Computed values

Q: What does r²SCAN+rVV10 give for FeCo3Ge (space group Cmcm)?
A: The unit cell volume is 226.9 Å³ and the number of atoms in the cell is 20.